DFT results

Cs₂KWO₃F₃ (#160)
functional: DFT (r2SCAN)
volume of the conventional unit cell (hexagonal axes, Z = 3): 570.9 Å³